Calculated properties

Crystal	Symmetry	Method	Magnetic moment [μB/formula unit]
RaSrCuO3	C2/m	r2SCAN+U	0.00